DFT results

r2SCAN+rVV10 and r2SCAN gives BaAu$_2$SnSe$_4$ [C222$_1$] a longitudinal e$_{max}$ of 0.02 C m⁻², a maximum d$_{33}$ over all directions of 1.0 pC/N, a maximum shear piezoelectric charge constant of 5.9 pC/N, an abs(d$_h$) of 0.0 pC/N, a largest longitudinal open-circuit electric field per unit uniaxial stress of 8.2 mV m/N and a (k_t²)_max of 0.0 %.

DFT-r2SCAN predicts that KNaGeO$_3$ [Pna2$_1$] has a longitudinal e$_{max}$ of 1.04 C m⁻², a maximum d$_{33}$ over all directions of 17.3 pC/N, a maximum shear piezoelectric charge constant of 19.2 pC/N, an abs(d$_h$) of 8.9 pC/N, a largest longitudinal open-circuit electric field per unit uniaxial stress of 170 mV m/N and a (k_t²)_max of 14.9 %.

DFT-r2SCAN gives La$_2$Bi$_2$Ti$_3$O$_{12}$ [Fmm2] a longitudinal e$_{max}$ of 5.63 C m⁻², a maximum d$_{33}$ over all directions of 28.6 pC/N, an abs(d$_h$) of 26.0 pC/N, a largest longitudinal open-circuit electric field per unit uniaxial stress of 20.0 mV m/N and a (k_t²)_max of 10.4 %.

DFT-r2SCAN predicts that Pb$_4$Zr$_3$TiO$_{12}$ [Cm] has a longitudinal e$_{max}$ of 5.08 C m⁻², a maximum d$_{33}$ over all directions of 75.3 pC/N, a maximum shear piezoelectric charge constant of 170 pC/N, an abs(d$_h$) of 13.5 pC/N, a largest longitudinal open-circuit electric field per unit uniaxial stress of 97.1 mV m/N and a (k_t²)_max of 27.0 %.

DFT-r2SCAN gives AgZn$_2$BO$_4$ [I$\bar{4}$2m] a longitudinal e$_{max}$ of 0.52 C m⁻², a maximum d$_{33}$ over all directions of 4.3 pC/N, a maximum shear piezoelectric charge constant of 8.3 pC/N, an abs(d$_h$) of 0.0 pC/N, a largest longitudinal open-circuit electric field per unit uniaxial stress of 45.3 mV m/N and a (k_t²)_max of 1.1 %.

DFT-r2SCAN predicts that BaZrGe$_2$O$_7$ [C2] has a longitudinal e$_{max}$ of 0.40 C m⁻², a maximum d$_{33}$ over all directions of 4.9 pC/N, a maximum shear piezoelectric charge constant of 14.1 pC/N, an abs(d$_h$) of 3.3 pC/N, a largest longitudinal open-circuit electric field per unit uniaxial stress of 36.0 mV m/N and a (k_t²)_max of 1.1 %.